Computed values

* Ni₅InAs in #123: PBEsol+DMFT electronic specific heat coefficient C_el/T 4.634 mJ/(mol K²)
* YCoO₃ (yttrium cobaltite) in #62: r²SCAN, harmonic ratio of upper to lower edge energy of the lowest-energy phonon gap with the r2SCAN meta-GGA (taken as 1 if gapless) 1.04, zero-point energy (ZPE) calculated with r2SCAN 70.4 meV/atom, r2SCAN vibrational entropy at 298 K 83.0 J/(mol K)
* Ba₄Be₄Si₁₉ in #217, element: Ba: r²SCAN, harmonic ratio of upper to lower edge energy of the lowest-energy phonon gap with the r2SCAN meta-GGA (taken as 1 if gapless) 1.14, zero-point energy (ZPE) calculated with r2SCAN 54.6 meV/atom, r2SCAN vibrational entropy at 298 K 610 J/(mol K), average vibrational frequency of Ba (r2SCAN) 86 cm⁻¹, ⟨F⟩_Ba (r²SCAN) 69 N/m, r2SCAN rms vibrational amplitude of Ba per Cartesian direction at 0 K 0.0393 angstrom
* NaMg₅CdInO₈ in #71: a learned potential, harmonic, on a structure that the potential relaxed and DFT didn't upper edge divided by lower edge of the lowest-frequency gap in the phonon spectrum computed with a machine-learning force field (1 without a gap) 1, ZPE (MLIP) 63.8 meV/atom, MLIP vibrational entropy S_vib at 298 K 283 J/(mol K)
* YScAuIn in #216: DFT (r2SCAN) formation energy relative to the convex hull 88 meV/atom, crystal binding energy relative to isolated atoms 4.17 eV atom⁻¹, density of states at the Fermi level 0.55 per eV per atom, band value of the electronic specific heat coefficient 5.20 mJ/(mol K²), density ρ 8.05 g/cm3, formation enthalpy with spin-orbit coupling -0.687 eV atom⁻¹
* LiAlSi in #216: PET-OMAD-S (machine-learned potential) lowest ω_opt(Γ) (< 0 if imaginary) 343.4 cm⁻¹, average linear thermal expansion coefficient at 300 K 11.01 ×10⁻⁶ K⁻¹, overall Grueneisen parameter (T = 300 K) 1.050, C_p(300 K) 63.99 J/(mol K), standard entropy at 298.15 K 61.83 J/(mol K)
* PdSnTe₃ in #166: r²SCAN+rVV10, harmonic, at constant volume constant-volume heat capacity at 298 K (r2SCAN, harmonic approximation) 121.5 J/(mol K)
* Cs₃Sn₄Cl₁₂ in #229: r²SCAN+rVV10 formation energy relative to the convex hull 62 meV/atom, crystal binding energy relative to isolated atoms 3.27 eV atom⁻¹, density of states at the Fermi level 0.12 per eV per atom, band value of the electronic specific heat coefficient 5.5 mJ/(mol K²), density ρ 3.38 g/cm3, formation enthalpy with spin-orbit coupling -1.581 eV atom⁻¹
* Er3Al2 in P42/mnm: DFT (r2SCAN) C_V at 50 K 52.5 J/(mol K), C_V at 100 K 88.5 J/(mol K), C_V at 200 K 112.5 J/(mol K), C_V at 298 K 118.5 J/(mol K), C_V at 600 K 123.0 J/(mol K), C_V at 1000 K 124.0 J/(mol K)
* PtCo2Al in I-4m2: PBEsol+DMFT electronic specific heat coefficient C_el/T 40.36 mJ/(mol K²)
* BiCu₃O₆ in #65: r²SCAN+DMFT at 600 K share of the density of states projected onto magnetic ions at the poorer gap edge in dynamical mean-field theory (0 if there is no gap or a wide band sets it) 0.00 %, electronic heat capacity coefficient by DMFT 31.1 mJ/(mol K²)
* HfVS4 in P-3m1: PBEsol+DMFT electronic specific heat coefficient C_el/T 33.636 mJ/(mol K²)
* Nb₂Ir₃Zn in #123: PBEsol+DMFT electronic specific heat coefficient C_el/T 10.680 mJ/(mol K²)
* Sr₂CuPtO₆ in #14: DFT (r2SCAN) formation energy relative to the convex hull 59 meV/atom, crystal binding energy relative to isolated atoms 4.65 eV atom⁻¹, density of states at the Fermi level 0.45 per eV per atom, band value of the electronic specific heat coefficient 10.6 mJ/(mol K²), density ρ 7.25 g/cm3, formation enthalpy with spin-orbit coupling -1.649 eV atom⁻¹
* AuIn₂Ga in #160: DFT (r2SCAN) formation energy relative to the convex hull 135 meV/atom, crystal binding energy relative to isolated atoms 2.86 eV atom⁻¹, density of states at the Fermi level 0.34 per eV per atom, band value of the electronic specific heat coefficient 3.20 mJ/(mol K²), density ρ 8.80 g/cm3, formation enthalpy with spin-orbit coupling -0.107 eV atom⁻¹
* C15 TaCo2 in Fd-3m: r²SCAN+DMFT at 600 K with a fixed double counting share of the density of states projected onto magnetic ions at the poorer gap edge in dynamical mean-field theory (0 if there is no gap or a wide band sets it) 0.00 %, electronic heat capacity coefficient by DMFT 16.5 mJ/(mol K²)
* CaY₅S₆ in #12: DFT (r2SCAN) formation energy relative to the convex hull 8 meV/atom, crystal binding energy relative to isolated atoms 5.66 eV atom⁻¹, density of states at the Fermi level 0.38 per eV per atom, band value of the electronic specific heat coefficient 10.7 mJ/(mol K²), density ρ 4.40 g/cm3
* Ti₄NiGaN₂ in #187: DFT (r2SCAN) formation energy relative to the convex hull 102 meV/atom, crystal binding energy relative to isolated atoms 5.67 eV atom⁻¹, density of states at the Fermi level 0.62 per eV per atom, band value of the electronic specific heat coefficient 11.60 mJ/(mol K²), density ρ 5.85 g/cm3
* Pt6AgZn10 in P-31m: DFT (r2SCAN) formation energy relative to the convex hull 81 meV/atom, crystal binding energy relative to isolated atoms 3.47 eV atom⁻¹, density of states at the Fermi level 0.32 per eV per atom, band value of the electronic specific heat coefficient 12.9 mJ/(mol K²), density ρ 12.73 g/cm3, formation enthalpy with spin-orbit coupling -0.406 eV atom⁻¹
* Na₂AuGa₃ in #8: DFT (r2SCAN) formation energy relative to the convex hull 1 meV/atom, crystal binding energy relative to isolated atoms 2.65 eV atom⁻¹, density of states at the Fermi level 0.25 per eV per atom, band value of the electronic specific heat coefficient 3.48 mJ/(mol K²), density ρ 6.15 g/cm3, formation enthalpy with spin-orbit coupling -0.303 eV atom⁻¹
* Ni₂Cu in #15, (001) surface, 10.1 Å thick film: PBEsol+DMFT electronic specific heat coefficient C_el/T 60.27 mJ/(mol K²)
* CrTiF₈ in #2: PET-OMat, harmonic, at constant volume, on a structure that the potential relaxed and DFT didn't harmonic phonon heat capacity at 298 K calculated with a machine-learned potential 201 J/(mol K)
* Ca₈Bi₃Sb₃ in #5: r²SCAN+rVV10 vibrational entropy S_vib at T = 50 K 95 J/(mol K), vibrational entropy S_vib at T = 100 K 245 J/(mol K), vibrational entropy S_vib at T = 200 K 455 J/(mol K), vibrational entropy S_vib at T = 298 K 588 J/(mol K), vibrational entropy S_vib at T = 600 K 827 J/(mol K), vibrational entropy S_vib at T = 1000 K 1005 J/(mol K)
* ScAl₅ in #65: DFT (r2SCAN) formation energy relative to the convex hull 65 meV/atom, crystal binding energy relative to isolated atoms 3.92 eV atom⁻¹, density of states at the Fermi level 0.33 per eV per atom, band value of the electronic specific heat coefficient 4.74 mJ/(mol K²), density ρ 2.96 g/cm3
* TlAgTe in Pnma: r²SCAN+rVV10 C_V at 50 K 54.6 J/(mol K), C_V at 100 K 68.1 J/(mol K), C_V at 200 K 72.9 J/(mol K), C_V at 298 K 74.1 J/(mol K), C_V at 600 K 74.7 J/(mol K), C_V at 1000 K 74.7 J/(mol K)
* CaNbO₃ in #62: DFT (r2SCAN) C_V at 50 K 12.0 J/(mol K), C_V at 100 K 40.5 J/(mol K), C_V at 200 K 81.0 J/(mol K), C_V at 298 K 100.0 J/(mol K), C_V at 600 K 117.5 J/(mol K), C_V at 1000 K 122.0 J/(mol K)
* Co₂Zn in #63: DFT (r2SCAN) formation energy relative to the convex hull 86 meV/atom, crystal binding energy relative to isolated atoms 3.59 eV atom⁻¹, density of states at the Fermi level 0.66 per eV per atom, band value of the electronic specific heat coefficient 4.65 mJ/(mol K²), density ρ 8.67 g/cm3
* K₃Pd₂H₄ in #63: DFT (r2SCAN) formation energy relative to the convex hull 45 meV/atom, crystal binding energy relative to isolated atoms 2.51 eV atom⁻¹, density of states at the Fermi level 0.18 per eV per atom, band value of the electronic specific heat coefficient 3.78 mJ/(mol K²), density ρ 3.43 g/cm3
* Y₅Ru₄In in #123: DFT (r2SCAN) formation energy relative to the convex hull 17 meV/atom, crystal binding energy relative to isolated atoms 5.21 eV atom⁻¹, density of states at the Fermi level 0.55 per eV per atom, band value of the electronic specific heat coefficient 12.9 mJ/(mol K²), density ρ 7.62 g/cm3
* CoNi₂Al in #166, in the CoNi₂Cu lattice: PBEsol+DMFT electronic specific heat coefficient C_el/T 55.56 mJ/(mol K²)
* ScZr2Rh9 in P4/mmm: DFT (r2SCAN) formation energy relative to the convex hull 2 meV/atom, crystal binding energy relative to isolated atoms 6.07 eV atom⁻¹, density of states at the Fermi level 0.91 per eV per atom, band value of the electronic specific heat coefficient 25.7 mJ/(mol K²), density ρ 10.61 g/cm3
* a-B-Si-O (cation ratio B:Si = 70:30): r²SCAN+rVV10 (remark: a learned potential made the glass) vibrational entropy at 300 K 1.66 k_B per atom, E_ZPE 122 meV/atom